DFT results

Calculations on orthorhombic Ag₂CdGeS₄ in Pna2₁ with r2SCAN+rVV10 yield a unit-cell volume (Z = 4) of 725.4 Å³ and a volume per atom of 22.67 Å³.

Calculations on cubic Mn₈Co₃Ni₃Pt₂ in Pm3̄m with DFT-r2SCAN yield a unit-cell volume (16 atoms) of 206.7 Å³.